First-principles data

Q: What does DFT (LDA) give for CaRhFeP2 in #119?
A: The density of states within about 0.2 eV of the Fermi level is 0.487 states/eV per atom.

Task: estimate the DFT (r2SCAN) result for PbCuPuS3 in #11.
Answer: electron mass (at 20° from [101]) 1.5 m_e, electron mass (at 10° from [10−1]) 5.3 m_e and electron mass (along b) 6.8 m_e

Q: What does DFT (r2SCAN) give for C_O–F_i in low quartz (SiO2) (remark: C_O–F_i(-3) can rearrange into a lower defect; C_O–F_i(-3) may not be converged; C_O–F_i can rearrange into a lower defect; F_i can rearrange into a lower defect)?
A: The binding energy (positive if they attract) (C_O(-2) + F_i(-1) → C_O–F_i(-3)) is -0.88 eV.

Task: estimate the r²SCAN+rVV10 result for C14H16N2NiO6 in #14.
Answer: effective density of valence states at 300 K 7.3e+20 per cm³, distance to the next valence band of its spin 0.00 eV and distance to the valence top of the other spin 0.50 eV